{"compound": "YPtAu₂", "space_group": "Pmmn, no. 59", "method": "r2SCAN", "volume of the conventional unit cell [Å³]": 150.9, "number of formula units Z": 2}
{"compound": "TiVAl₆", "space_group": "P4/mmm, no. 123", "method": "r2SCAN", "cell volume (Z = 1) [Å³]": 122.0}
{"compound": "CsIF", "space_group": "I4/mmm, no. 139", "method": "r2SCAN", "unit-cell volume (Z = 4) [Å³]": 413.5}
{"compound": "RhGa₄Al", "space_group": "I4/mcm, no. 140", "method": "PBEsol", "unit cell volume [Å³]": 389.6, "number of formula units Z": 4}